DFT results

At the r²SCAN level, YScO3 (R-3) shows a volume of the unit cell (hexagonal axes, 30 atoms) of 391.2 Å³.

At the GGA-PBEsol level, PtSb2 (Fm-3m) shows a volume of the unit cell of 281.1 Å³ and a number of atoms in the cell of 12.

At the GGA-PBE level, B1 TiC shows a volume of the unit cell (8 atoms) of 81.41 Å³.

According to r2SCAN+U, SrFeF6 (R-3m) has a volume of the unit cell (hexagonal axes, 24 atoms) of 301.0 Å³ and a volume per atom of 12.54 Å³.

According to GGA-PBE, Sn2BiTaO6 (Fm-3m) has a volume of the unit cell (40 atoms) of 628.8 Å³.

At the PET-OMat-S (machine-learned potential) level, Zn4O3S (I-42m) shows a volume of the unit cell (16 atoms) of 224.4 Å³.

According to r²SCAN, NiCuAg3 (P4/nmm) has a volume of the unit cell of 147.7 Å³ and a number of atoms in the cell of 10.

According to LAK, KBaAs (F-43m) has a volume of the unit cell of 484.9 Å³ and a number of atoms in the cell of 12.

At the r2SCAN+rVV10 level, C12H18N2O2 (P21/c) shows a volume of the unit cell of 505.2 Å³ and a number of formula units Z of 2.

According to PET-OMat-S (machine-learned potential), MoAlGe (I4mm) has a volume of the unit cell of 92.04 Å³ and a number of atoms in the cell of 6.

At the r²SCAN level, CaNi2O4 (Cmcm) shows a volume of the unit cell of 274.7 Å³ and a number of atoms in the cell of 28.

According to MEAM (force field), hcp Fe has a volume of the unit cell of 22.79 Å³ and a number of atoms in the cell of 2.

According to HSE, MgAl2GeO6 (R3) has a volume of the unit cell (hexagonal axes, 30 atoms) of 270.0 Å³ and a volume per atom of 9.001 Å³.

At the SevenNet-l3i5 (machine-learned potential) level, LaCoNiGa5 (Imm2) shows a volume of the unit cell (16 atoms) of 273.7 Å³.

At the GFN1-xTB (tight binding) level, B3NAs2 (P3m1) shows a volume of the unit cell (Z = 2) of 130.6 Å³.

According to GGA-PBEsol, Cd4HgS2TeSe2 (Cm) has a volume of the unit cell of 560.1 Å³ and a number of formula units Z of 2.

According to MS2, rhodochrosite (MnCO3) (R-3c) has a volume of the unit cell (hexagonal axes) of 307.5 Å³ and a number of formula units Z of 6.

At the r²SCAN level, InAlO3 (R3c) shows a volume of the unit cell (hexagonal axes) of 305.1 Å³ and a number of atoms in the cell of 30.

According to r²SCAN, SrAg7Zn5 (Imm2) has a volume of the unit cell of 455.8 Å³, a number of atoms in the cell of 26 and a volume per atom of 17.53 Å³.

According to GGA-PBE, Ta2InC (P63/mmc) has a volume of the unit cell of 126.3 Å³ and a number of formula units Z of 2.

At the PET-MAD-S 1.6+D3(BJ) (machine-learned potential) level, AsSeCl (P3m1) shows a volume of the unit cell (3 atoms) of 71.10 Å³ and a volume per atom of 23.70 Å³.

According to PBE+D3(BJ), W4As3Te2Br3 (Pm) has a volume of the unit cell (12 atoms) of 261.2 Å³.

At the PET-OMAD-S (machine-learned potential) level, In3Ga4P6As (R3m) shows a volume of the unit cell (hexagonal axes, 42 atoms) of 954.7 Å³.

According to r²SCAN, Mg3SbBi (P3m1) has a volume of the unit cell (Z = 1) of 135.1 Å³.